Computed values

YScO4 (yttrium scandium oxide) [Cm] by HSE06 → unit cell volume (12 atoms) 139.9 Å³, volume per atom 11.66 Å³
Dy2CF2 [R-3m] by r²SCAN+rVV10 → unit cell volume (hexagonal axes, Z = 3) 232.1 Å³, volume per atom 15.47 Å³
IrRh2NiAl4 intermetallic [Amm2] by r2SCAN → unit cell volume 208.0 Å³, number of atoms in the cell 16
HfIrAuIn intermetallic [F-43m] by HSE06 → unit cell volume 289.0 Å³, number of atoms in the cell 16
Ca2FeIr3Ga4 [P-4m2] by r2SCAN → unit cell volume 178.6 Å³, number of atoms in the cell 10
SrSnF6 (strontium tin fluoride) [R-3m] by SevenNet-0 (machine-learned potential) → unit cell volume (hexagonal axes, 24 atoms) 346.1 Å³
ReGe (rhenium germanide) [P213] by MS1 → unit cell volume (8 atoms) 115.5 Å³
SnGe2O6 [C222] by PET-OMat-S (machine-learned potential) → unit cell volume 336.6 Å³, number of formula units Z 2
V2Ga2Al7 intermetallic [C2/m] by r2SCAN → unit cell volume 341.2 Å³, number of formula units Z 2
Y2PTe2S [P-3m1] by MACE-MPA-0 (machine-learned potential) → unit cell volume (6 atoms) 148.3 Å³
MgZn5S2Se2Te2 [P1] by r²SCAN+D4 → unit cell volume (Z = 1) 284.8 Å³
Pt5Al2 [Ibam] by r2SCAN → unit cell volume (Z = 4) 420.3 Å³, volume per atom 15.01 Å³
CsNa3C24 [P-6m2] by r2SCAN → unit cell volume 391.7 Å³, number of formula units Z 1
Pb3SnTe4 (lead tin telluride) [P4/mmm] by PBEsol → unit cell volume (Z = 1) 263.2 Å³
C6H2F4 [P21/c] by r²SCAN+rVV10 → unit cell volume (Z = 2) 253.4 Å³
half-Heusler FeTiTe by r²SCAN+rVV10 → unit cell volume 197.8 Å³, number of formula units Z 4, volume per atom 16.48 Å³